Computed values

DFT (PBEsol) predicts that orthorhombic Pb2SnCrS6 (Amm2, no. 38) has a unit-cell volume of 507.7 Å³ and a number of formula units Z of 2.
DFT (PBEsol) predicts that MoAs2 (P-6m2) has a unit-cell volume of 55.48 Å³ and a number of formula units Z of 1.
r2SCAN meta-GGA gives orthorhombic Th2P2Te (Pnma, no. 62) a unit-cell volume (Z = 4) of 538.8 Å³.
rVV10 gives A15 V3Ga a unit-cell volume (Z = 2) of 110.5 Å³.
r2SCAN meta-GGA predicts that Mg2InGa (P4/mmm) has a unit-cell volume of 82.44 Å³, a number of formula units Z of 1 and a volume per atom of 20.61 Å³.
r²SCAN+SOC gives NiAs-type IrSn (P63/mmc, no. 194) a unit-cell volume of 77.85 Å³ and a number of formula units Z of 2.
r²SCAN+D4 gives rhombohedral CdCl2 (R-3m, no. 166) a unit-cell volume (hexagonal axes) of 451.5 Å³, a number of formula units Z of 6 and a volume per atom of 25.09 Å³.
DFT (PBE) predicts that Si5GeSb8 (Pm) has a unit-cell volume (14 atoms) of 464.4 Å³.